First-principles data

At the r2SCAN level, ScSbS3 (P2_1/m) shows an electron-phonon coupling λ with 0.05 electrons per atom in r2SCAN of 0.52, a logarithmic mean energy of the phonons that couple with 0.05 electrons per atom in r2SCAN of 13.9 meV, a superconducting temperature by anisotropic theory with 0.05 electrons per atom in r2SCAN of 2.1 K and a superconducting temperature with 0.05 electrons per atom in r2SCAN of 1.9 K.